Calculated properties

With r²SCAN, we obtain for the rubidium potassium zinc fluoride Rb4KZn3F12 in Im-3m, cubic an E above hull of 4 meV per atom, an E_coh of 3.66 eV atom⁻¹, a DOS(E_F) of 0.25 per eV per atom, an unrenormalised electronic heat capacity coefficient of 12.0 mJ/(mol K²) and a mass per unit volume of 4.34 g cm⁻³.
With r²SCAN, we obtain for the Y-Cu-Zn compound Y6Cu2Zn in Immm, orthorhombic an E above hull of 26 meV per atom, an E_coh of 3.95 eV atom⁻¹, a DOS(E_F) of 0.82 per eV per atom, an unrenormalised electronic heat capacity coefficient of 17.46 mJ/(mol K²) and a mass per unit volume of 5.21 g cm⁻³.
Calculations on Ca2MgIn in Fm-3m with r²SCAN yield an E above hull of 4 meV per atom, an E_coh of 2.44 eV atom⁻¹, a DOS(E_F) of 0.46 per eV per atom, an unrenormalised electronic heat capacity coefficient of 4.36 mJ/(mol K²) and a mass per unit volume of 3.14 g cm⁻³.
Calculations on the cesium sodium plutonium iodide Cs3NaPu2I9 in C2/m, monoclinic with r2SCAN+U yield an E above hull of 0.0 meV per atom, a DOS(E_F) of 0.56 per eV per atom, an unrenormalised electronic heat capacity coefficient of 19.8 mJ/(mol K²), a mass per unit volume of 4.62 g cm⁻³ and a N(E_F) including spin-orbit coupling of 0.58 per eV per atom.
Calculations on the Hf-Cu-Zn compound Hf6Cu7Zn16 in Fm-3m, cubic with r²SCAN yield an E above hull of 0.0 meV per atom, an E_coh of 3.31 eV atom⁻¹, a DOS(E_F) of 0.46 per eV per atom, an unrenormalised electronic heat capacity coefficient of 31.3 mJ/(mol K²), a mass per unit volume of 10.04 g cm⁻³ and an E_form (SOC) of -0.237 eV atom⁻¹.
With r²SCAN, we obtain for the Sr-Cu-Zn-Al compound Sr2Cu6ZnAl in C2/m, monoclinic an E above hull of 73 meV per atom, an E_coh of 3.30 eV atom⁻¹, a DOS(E_F) of 0.39 per eV per atom, an unrenormalised electronic heat capacity coefficient of 9.3 mJ/(mol K²) and a mass per unit volume of 5.66 g cm⁻³.
With r²SCAN, we obtain for the Mo-Rh-Pt compound MoRh4Pt3 in I4/mmm, tetragonal an E above hull of 28 meV per atom, an E_coh of 5.74 eV atom⁻¹, a DOS(E_F) of 0.89 per eV per atom, an unrenormalised electronic heat capacity coefficient of 16.80 mJ/(mol K²), a mass per unit volume of 15.66 g cm⁻³ and an E_form (SOC) of -0.188 eV atom⁻¹.
Calculations on the uranium titanium germanide U3TiGe5 in P6_3/mcm, hexagonal with r²SCAN yield an E above hull of 0.0 meV per atom, an E_coh of 5.04 eV atom⁻¹, a DOS(E_F) of 0.88 per eV per atom, an unrenormalised electronic heat capacity coefficient of 18.63 mJ/(mol K²), a mass per unit volume of 10.23 g cm⁻³ and an E_form (SOC) of -0.561 eV atom⁻¹.